Compound & Space group & Theory & Remark & Maximum phonon frequency [cm⁻¹] \\
\hline
cubic Cl15NiZr6 & Im-3m & DFT-r2SCAN & may be too low, without LO-TO splitting & 323 \\
monoclinic Ba3BiO9Pd2 & C2/c & DFT-r2SCAN & has imaginary modes; may be too low, without LO-TO splitting & 606 \\